Simulation summary

According to r2SCAN, PaPdP2 in I4/mmm has an interband ε2 (0.5 eV) of 22, an interband ε2 (0.75 eV) of 21, an interband ε2 (1 eV) of 28, an interband ε2 (1.25 eV) of 37, an interband ε2 (1.5 eV) of 30 and an interband ε2 (2 eV) of 25.
According to r2SCAN, Sc2Zn5Sn in Cmcm has an interband ε2 (3 eV) of 15 and an interband ε2 (5 eV) of 9.8.
According to r2SCAN, Pd3Tl2S2 in R-3m has an interband ε2 (3 eV) of 7.2 and an interband ε2 (5 eV) of 5.2.
At the r2SCAN level, La6CoIn in C2/m shows an interband ε2 (3 eV) of 11 and an interband ε2 (5 eV) of 5.9.
At the r2SCAN level, SrIrAl4Si2 in P4/mmm shows an interband ε2 (3 eV) of 15 and an interband ε2 (5 eV) of 9.1.
At the r2SCAN level, Hf4AlC2P in P-6m2 shows an interband ε2 (3 eV) of 14 and an interband ε2 (5 eV) of 9.0.
According to r2SCAN, Au6InSn in I4/mmm has an interband ε2 (3 eV) of 9.8 and an interband ε2 (5 eV) of 5.0.
According to r2SCAN, Ti7Al6 in R-3m has an interband ε2 (0.5 eV) of 57, an interband ε2 (0.75 eV) of 46, an interband ε2 (1 eV) of 47, an interband ε2 (1.25 eV) of 43, an interband ε2 (1.5 eV) of 31 and an interband ε2 (2 eV) of 22.
According to r2SCAN, PaGe3 in Pm-3m has an interband ε2 (0.5 eV) of 70, an interband ε2 (0.75 eV) of 29, an interband ε2 (1 eV) of 17, an interband ε2 (1.25 eV) of 18, an interband ε2 (1.5 eV) of 22 and an interband ε2 (2 eV) of 21.
According to r2SCAN, Mg4Ag2Au in R-3m has an interband ε2 (3 eV) of 5.5 and an interband ε2 (5 eV) of 2.5.
At the r2SCAN level, Ba2AgTeO6 in Fm-3m shows an interband ε2 (3 eV) of 0.35 and an interband ε2 (5 eV) of 2.1.
According to r2SCAN, Ca3Ge2Si2 in Immm has an interband ε2 (0.5 eV) of 21, an interband ε2 (0.75 eV) of 26, an interband ε2 (1 eV) of 19, an interband ε2 (1.25 eV) of 9.9, an interband ε2 (1.5 eV) of 7.4 and an interband ε2 (2 eV) of 5.7.
At the r2SCAN level, La2RhCu4Ga3 in P-4m2 shows an interband ε2 (0.5 eV) of 88, an interband ε2 (0.75 eV) of 59, an interband ε2 (1 eV) of 33, an interband ε2 (1.25 eV) of 28, an interband ε2 (1.5 eV) of 21 and an interband ε2 (2 eV) of 13.
According to r2SCAN, MgPdSn in P-62m has an interband ε2 (3 eV) of 13 and an interband ε2 (5 eV) of 6.3.
According to r2SCAN, Heusler Ru2FeSn has an interband ε2 (0.5 eV) of 15, an interband ε2 (0.75 eV) of 12, an interband ε2 (1 eV) of 11, an interband ε2 (1.25 eV) of 11, an interband ε2 (1.5 eV) of 25 and an interband ε2 (2 eV) of 28.
According to r2SCAN, La2Ni4GeAs3 in P-4m2 has an interband ε2 (0.5 eV) of 45, an interband ε2 (0.75 eV) of 35, an interband ε2 (1 eV) of 23, an interband ε2 (1.25 eV) of 19, an interband ε2 (1.5 eV) of 14 and an interband ε2 (2 eV) of 14.
At the r2SCAN level, TiIr in Cmcm shows an interband ε2 (0.5 eV) of 29, an interband ε2 (0.75 eV) of 31, an interband ε2 (1 eV) of 33, an interband ε2 (1.25 eV) of 32, an interband ε2 (1.5 eV) of 38 and an interband ε2 (2 eV) of 29.
At the r2SCAN level, BaAg5Al2 in Immm shows an interband ε2 (0.5 eV) of 74, an interband ε2 (0.75 eV) of 52, an interband ε2 (1 eV) of 43, an interband ε2 (1.25 eV) of 30, an interband ε2 (1.5 eV) of 19 and an interband ε2 (2 eV) of 9.6.
According to r2SCAN, ZrCoAl5 in P4/mmm has an interband ε2 (3 eV) of 18 and an interband ε2 (5 eV) of 13.
According to r2SCAN, Y4Ru3In in P4/mmm has an interband ε2 (0.5 eV) of 62, an interband ε2 (0.75 eV) of 31, an interband ε2 (1 eV) of 33, an interband ε2 (1.25 eV) of 24, an interband ε2 (1.5 eV) of 18 and an interband ε2 (2 eV) of 13.
At the r2SCAN level, Zr2Pd3Au in P4mm shows an interband ε2 (0.5 eV) of 44, an interband ε2 (0.75 eV) of 21, an interband ε2 (1 eV) of 19, an interband ε2 (1.25 eV) of 14, an interband ε2 (1.5 eV) of 11 and an interband ε2 (2 eV) of 8.2.
According to r2SCAN, MoIr2Pt in Ama2 has an interband ε2 (0.5 eV) of 130, an interband ε2 (0.75 eV) of 72, an interband ε2 (1 eV) of 52, an interband ε2 (1.25 eV) of 42, an interband ε2 (1.5 eV) of 39 and an interband ε2 (2 eV) of 41.
At the r2SCAN level, LaY3B24 in P4/mmm shows an interband ε2 (0.5 eV) of 9.8, an interband ε2 (0.75 eV) of 2.5, an interband ε2 (1 eV) of 1.3, an interband ε2 (1.25 eV) of 0.88, an interband ε2 (1.5 eV) of 0.68 and an interband ε2 (2 eV) of 0.78.
According to r2SCAN, LaIrZnAl in R3m has an interband ε2 (3 eV) of 11 and an interband ε2 (5 eV) of 8.5.
According to r2SCAN, V6RhSn in Pm-3 has an interband ε2 (0.5 eV) of 118, an interband ε2 (0.75 eV) of 57, an interband ε2 (1 eV) of 57, an interband ε2 (1.25 eV) of 56, an interband ε2 (1.5 eV) of 48 and an interband ε2 (2 eV) of 33.
At the r2SCAN level, La4PdPt2 in C2/m shows an interband ε2 (3 eV) of 7.3 and an interband ε2 (5 eV) of 8.1.
At the r2SCAN level, Zr2NbIn in P4/mmm shows an interband ε2 (0.5 eV) of 50, an interband ε2 (0.75 eV) of 35, an interband ε2 (1 eV) of 30, an interband ε2 (1.25 eV) of 20, an interband ε2 (1.5 eV) of 19 and an interband ε2 (2 eV) of 17.
At the r2SCAN level, Sr3Ni2Sn4 in C2/m shows an interband ε2 (3 eV) of 11 and an interband ε2 (5 eV) of 6.0.
According to r2SCAN, AgZn2In2 in C2/c has an interband ε2 (0.5 eV) of 106, an interband ε2 (0.75 eV) of 82, an interband ε2 (1 eV) of 59, an interband ε2 (1.25 eV) of 43, an interband ε2 (1.5 eV) of 34 and an interband ε2 (2 eV) of 21.
According to r2SCAN, Mg3Zn in Cmcm has an interband ε2 (0.5 eV) of 112, an interband ε2 (0.75 eV) of 78, an interband ε2 (1 eV) of 97, an interband ε2 (1.25 eV) of 58, an interband ε2 (1.5 eV) of 43 and an interband ε2 (2 eV) of 18.
According to r2SCAN, CePd2Zn3 in P6/mmm has an interband ε2 (3 eV) of 8.4 and an interband ε2 (5 eV) of 7.2.
At the r2SCAN level, W3Ge in Pm-3n shows an interband ε2 (0.5 eV) of 70, an interband ε2 (0.75 eV) of 35, an interband ε2 (1 eV) of 32, an interband ε2 (1.25 eV) of 20, an interband ε2 (1.5 eV) of 14 and an interband ε2 (2 eV) of 26.